Simulation summary

With r2SCAN, we obtain for amorphous cobalt-tungsten-phosphorus (80 at.% Co, 8 at.% W and 12 at.% P) (remark: a learned potential made the glass; some cells are partly ordered; this method failed its lab check) a lattice thermal conductivity κL at 300 K of 0.77 W/(m K).